As1 Te2 Ti2 (space group R-3m, No. 166) by r²SCAN+D4 => volume of the conventional unit cell (hexagonal axes, Z = 3) 348.9 Å³
Au1 La1 Se2 (space group Pc, No. 7) by MACE-MPA-0+D3(BJ) (machine-learned potential) => volume of the conventional unit cell (Z = 2) 241.8 Å³, volume per atom 30.23 Å³
Mo1 N4 Ta4 W3 (space group I4mm, No. 107) by PBEsol => volume of the conventional unit cell 294.2 Å³, number of formula units Z 2, volume per atom 12.26 Å³
AlS (space group Pnnm) by MS0 => volume of the conventional unit cell (Z = 4) 186.5 Å³, volume per atom 23.32 Å³
Ba2V2O7 (space group C2/m) by vdW-DF-C09 => volume of the conventional unit cell (Z = 2) 378.1 Å³
As2 V1 (space group I4/mmm, No. 139) by PET-OMat-S (machine-learned potential) => volume of the conventional unit cell 93.14 Å³, number of formula units Z 2
Ba1 O7 Te3 (space group P2_1/c, No. 14) by HSE06 => volume of the conventional unit cell (Z = 4) 745.4 Å³, volume per atom 16.94 Å³
C2 Sb2 Ti3 V1 (space group P3m1, No. 156) by r²SCAN+D3(BJ)+SOC => volume of the conventional unit cell (8 atoms) 114.2 Å³
Ta3NbAs4 (space group C2) by r2SCAN => volume of the conventional unit cell 278.4 Å³, number of formula units Z 2, volume per atom 17.40 Å³
B1 Bi1 Ca3 O3 (space group P6_3/mmc, No. 194) by SCAN+rVV10 => volume of the conventional unit cell 295.6 Å³, number of atoms in the cell 16
Ba1 Bi1 Pt1 (space group P6_3/mmc, No. 194) by PBEsol => volume of the conventional unit cell (Z = 2) 183.4 Å³
Cl2 F4 K2 Re1 (space group P2_1, No. 4) by r2SCAN => volume of the conventional unit cell 403.2 Å³, number of formula units Z 2
half-Heusler MgCuSb (space group F-43m) by HSE06 => volume of the conventional unit cell 239.2 Å³, number of formula units Z 4, volume per atom 19.94 Å³
Al4 Pa1 Th1 (space group F-43m, No. 216) by r2SCAN => volume of the conventional unit cell (Z = 4) 491.5 Å³
Ba2 Pt1 Zn3 (space group Fmmm, No. 69) by r2SCAN => volume of the conventional unit cell 1296 Å³, number of formula units Z 8
Ga1 Mg1 N5 Sc2 Zr1 (space group P3m1, No. 156) by r2SCAN => volume of the conventional unit cell (10 atoms) 115.5 Å³
Y2ReRu2 (space group Immm) by r2SCAN => volume of the conventional unit cell 201.8 Å³, number of atoms in the cell 10
Ag1 Sc1 Se2 (space group P3m1, No. 156) by r2SCAN => volume of the conventional unit cell 95.40 Å³, number of atoms in the cell 4
Al2 As2 In1 N1 (space group Cm, No. 8) by MACE-MPA-0 (machine-learned potential) (remark: doubtful: it relaxed to a cell whose proportions differ from the given one's by over 8%) => volume of the conventional unit cell (12 atoms) 233.1 Å³
ZrClBr2 (space group Cmcm) by rev-vdW-DF2 => volume of the conventional unit cell 463.6 Å³, number of atoms in the cell 16
Mg3 P8 (space group C2, No. 5) by r2SCAN => volume of the conventional unit cell (Z = 2) 472.3 Å³
Ta (space group Im-3m, No. 229) by EAM (force field) => volume of the conventional unit cell 36.07 Å³, number of atoms in the cell 2
Ag1 Au2 Co1 In2 (space group P-4m2, No. 115) by PET-OMat-S (machine-learned potential) (remark: not the ground state) => volume of the conventional unit cell (6 atoms) 128.6 Å³
cotunnite HfO2 (space group Pnma) by HSE06 => volume of the conventional unit cell (Z = 4) 116.6 Å³
Ag1 Al1 Hf1 Ni1 (space group P6_3mc, No. 186) by HSE12s => volume of the conventional unit cell 129.9 Å³, number of formula units Z 2, volume per atom 16.23 Å³
C2 Nb1 Ta1 (space group P-6m2, No. 187) by PBEsol => volume of the conventional unit cell 51.68 Å³, number of formula units Z 1
Fe2 Li4 O9 (space group P1, No. 1) by PBE => volume of the conventional unit cell (Z = 1) 180.9 Å³, volume per atom 12.06 Å³
Se1 Ti1 (space group P6_3/mmc, No. 194) by HSE06 => volume of the conventional unit cell (Z = 2) 66.58 Å³, volume per atom 16.65 Å³
Cu3 Ga2 In1 Ni6 (space group P-3m1, No. 164) by r2SCAN => volume of the conventional unit cell 286.6 Å³, number of atoms in the cell 24, volume per atom 11.94 Å³
Ge1 Ti1 (space group F-43m, No. 216) by MS2 => volume of the conventional unit cell 194.4 Å³, number of formula units Z 4
Pb14 Pd3 Pt3 (space group R3m, No. 160) by PET-OMAD-S (machine-learned potential) => volume of the conventional unit cell (hexagonal axes, 60 atoms) 1485 Å³, volume per atom 24.75 Å³
Fe5Be19Al5B (space group R3m) by r2SCAN => volume of the conventional unit cell (hexagonal axes, 90 atoms) 798.3 Å³, volume per atom 8.870 Å³